r²SCAN run on LaTiRh₂Al (space group No. 119) finished: abs(CQ) for Al = 0.338 MHz, position of the highest-frequency peak in the aluminum NQR spectrum = 0.101 MHz
r²SCAN run on HfZr₂NbN₄ (space group No. 10) finished: abs(CQ) for Nb = 7.87 MHz, position of the highest-frequency peak in the niobium NQR spectrum = 1.22 MHz
r²SCAN run on CaB₂C₂ (space group No. 127) finished: abs(CQ) for B = 2.50 MHz, position of the highest-frequency peak in the boron NQR spectrum = 1.25 MHz, principal EFG component Vzz at the C site = 2.76 ×10²¹ V/m², asymmetry parameter of the electric field gradient at C = 0.05
r²SCAN run on SrCrIn₅ (space group No. 123) finished: abs(CQ) for Cr = 2.80 MHz, position of the highest-frequency peak in the chromium NQR spectrum = 1.40 MHz
r²SCAN+rVV10 run on TcSbO2F8 (space group P21/c) finished: abs(CQ) for Sb = 247 MHz, position of the highest-frequency peak in the antimony NQR spectrum = 74.0 MHz
r²SCAN run on CaMnFeGe₂ (space group No. 119) finished: abs(CQ) for Mn = 5.66 MHz, position of the highest-frequency peak in the manganese NQR spectrum = 1.70 MHz, principal EFG component Vzz at the Fe site = -3.31 ×10²¹ V/m², asymmetry parameter of the electric field gradient at Fe = 0.00, principal EFG component Vzz at the Ge site = 8.03 ×10²¹ V/m², asymmetry parameter of the electric field gradient at Ge = 0.17
r²SCAN run on RbBaScSi3O9 (space group P21/c) finished: abs(CQ) for Ba = 99.7 MHz, position of the highest-frequency peak in the barium NQR spectrum = 51.1 MHz, principal EFG component Vzz at the Sc site = -1.11 ×10²¹ V/m², asymmetry parameter of the electric field gradient at Sc = 0.16, abs(CQ) for Sc = 5.89 MHz, position of the highest-frequency peak in the scandium NQR spectrum = 1.26 MHz
r²SCAN+rVV10 run on Rb₂NaLiS₂ (space group No. 72) finished: abs(CQ) for Na = 1.95 MHz, position of the highest-frequency peak in the sodium NQR spectrum = 1.07 MHz, principal EFG component Vzz at the Li site = -0.051 ×10²¹ V/m², asymmetry parameter of the electric field gradient at Li = 0.86, abs(CQ) for Li = 0.049 MHz, position of the highest-frequency peak in the lithium NQR spectrum = 0.027 MHz
r²SCAN+rVV10 run on KBeInCl₄ (space group No. 11) finished: abs(CQ) for Be = 0.052 MHz, position of the highest-frequency peak in the beryllium NQR spectrum = 0.026 MHz, principal EFG component Vzz at the In site = 1.21 ×10²¹ V/m², asymmetry parameter of the electric field gradient at In = 0.38, abs(CQ) for In = 22.5 MHz, position of the highest-frequency peak in the indium NQR spectrum = 3.71 MHz
r²SCAN run on V₈MoCr₂ (space group No. 12) finished: abs(CQ) for Cr = 2.91 MHz, position of the highest-frequency peak in the chromium NQR spectrum = 1.46 MHz
r²SCAN run on Sc2ZrPt2 (space group P4/mbm) finished: abs(CQ) for Zr = 34.1 MHz, position of the highest-frequency peak in the zirconium NQR spectrum = 10.2 MHz
r²SCAN+rVV10 run on Ca₂FeRuB₂ (space group No. 115) finished: abs(CQ) for B = 1.15 MHz, position of the highest-frequency peak in the boron NQR spectrum = 0.582 MHz
r²SCAN run on ScIr4Ge2 (space group P42/mnm) finished: abs(CQ) for Ge = 34.7 MHz, position of the highest-frequency peak in the germanium NQR spectrum = 5.68 MHz
r²SCAN run on LiIO₂F₂ (space group No. 63) finished: abs(CQ) for I = 1182 MHz, position of the highest-frequency peak in the iodine NQR spectrum = 326 MHz, principal EFG component Vzz at the O site = 14.7 ×10²¹ V/m², asymmetry parameter of the electric field gradient at O = 0.02, abs(CQ) for O = 9.09 MHz, position of the highest-frequency peak in the oxygen NQR spectrum = 2.73 MHz
r²SCAN run on Nb₄NiInC₂ (space group No. 187) finished: abs(CQ) for In = 379 MHz, position of the highest-frequency peak in the indium NQR spectrum = 63.1 MHz, principal EFG component Vzz at the C site = 0.01 ×10²¹ V/m²
r²SCAN+rVV10 run on La6Co2Pt (space group P-31m) finished: abs(CQ) for Co = 0.844 MHz, position of the highest-frequency peak in the cobalt NQR spectrum = 0.181 MHz
r²SCAN+U run on GdCrIrO₆ (space group No. 163) finished: abs(CQ) for Cr = 1.72 MHz, position of the highest-frequency peak in the chromium NQR spectrum = 0.859 MHz, principal EFG component Vzz at the O site = 5.97 ×10²¹ V/m², asymmetry parameter of the electric field gradient at O = 0.32, abs(CQ) for O = 3.70 MHz, position of the highest-frequency peak in the oxygen NQR spectrum = 1.09 MHz
r²SCAN+U run on CaNi₂O₃(O₂) (space group No. 59) finished: abs(CQ) for Ni = 3.80 MHz, position of the highest-frequency peak in the nickel NQR spectrum = 1.91 MHz
r²SCAN run on Hf3VRu2 (space group P4/mmm) finished: abs(CQ) for Ru = 34.7 MHz, position of the highest-frequency peak in the ruthenium NQR spectrum = 10.4 MHz
r²SCAN run on CaNi4Ge6 (space group I-42m) finished: abs(CQ) for Ni = 5.80 MHz, position of the highest-frequency peak in the nickel NQR spectrum = 3.02 MHz
r²SCAN+U+rVV10 run on Rb2CrSnBr6 (space group I4/mmm) finished: abs(CQ) for Cr = 22.8 MHz, position of the highest-frequency peak in the chromium NQR spectrum = 11.4 MHz, principal EFG component Vzz at the Sn site = 4.74 ×10²¹ V/m², asymmetry parameter of the electric field gradient at Sn = 0.00
r²SCAN+rVV10 run on Cs2ZnZrS4 (space group Fddd) finished: abs(CQ) for Zn = 7.05 MHz, position of the highest-frequency peak in the zinc NQR spectrum = 2.11 MHz, principal EFG component Vzz at the Zr site = -3.65 ×10²¹ V/m², asymmetry parameter of the electric field gradient at Zr = 0.58, abs(CQ) for Zr = 15.5 MHz, position of the highest-frequency peak in the zirconium NQR spectrum = 4.41 MHz
r²SCAN+rVV10 run on Mg₂In₂S₅ (space group No. 164) finished: abs(CQ) for In = 210 MHz, position of the highest-frequency peak in the indium NQR spectrum = 35.1 MHz
r²SCAN run on GdScGe (space group I4/mmm) finished: abs(CQ) for Sc = 8.21 MHz, position of the highest-frequency peak in the scandium NQR spectrum = 1.62 MHz, principal EFG component Vzz at the Ge site = -0.89 ×10²¹ V/m², asymmetry parameter of the electric field gradient at Ge = 0.00, abs(CQ) for Ge = 4.21 MHz, position of the highest-frequency peak in the germanium NQR spectrum = 0.701 MHz